DFT results

Compound & Symmetry & Method & Result \\
\hline
Ca2MgS3 & Immm & r2SCAN+D3(BJ) & unit cell volume 250.9 Å³; number of atoms in the cell 12; volume per atom 20.91 Å³ \\
Sr3Mn2Cu2As4 & P-3m1 & r²SCAN & unit cell volume 249.7 Å³; number of formula units Z 1; volume per atom 22.70 Å³ \\